Computed values

CsPbRuBr₆ (space group C2) was studied in r2SCAN+rVV10, where its 5p-projected electron count per Cs site in the occupied bands equals 6.0, its occupied Cs 5p band centre relative to the VBM equals -8.06 eV, its 6s-projected electron count per Pb site in the occupied bands equals 2.0, its occupied Pb 6s band centre relative to the VBM equals -7.45 eV, its 6p-projected electron count per Pb site in the occupied bands equals 1.4 and its 4d-projected electron count per Ru site in the occupied bands equals 6.8.
Within r²SCAN, forsterite (dimagnesium silicate) (temp. 300 K) is found to have a median phonon group velocity (heat-carrying modes, minimum-κ direction) of 3.6 km s⁻¹ and a median heat-carrier lifetime in the least thermally conductive direction of 7.7 ps.